{"compound": "Ac2Au4ZnSi3", "space_group": "P-4m2", "method": "DFT (r2SCAN)", "L*": 75, "color coordinate a*": 0.00, "yellowness (b*)": -2, "colour coordinate C* (CIELAB)": 2}
{"compound": "Sc2GeS", "space_group": "P63/mmc", "method": "DFT (PBEsol)", "lowest Γ-point phonon frequency excluding acoustic modes (imaginary reported as negative) [1/cm]": 83.31}
{"compound": "MgAl2VO6", "space_group": "P1", "system": "temp. 600 K", "method": "r²SCAN+U", "phonon frequency below which 50% of the heat is carried for a grain size of 100 nm [1/cm]": 136, "phonon frequency below which 90% of the heat is carried for a grain size of 100 nm [1/cm]": 354}
{"compound": "RbN", "space_group": "P4/nmm", "method": "DFT (r2SCAN)", "formation energy from the elements [eV per atom]": -0.1}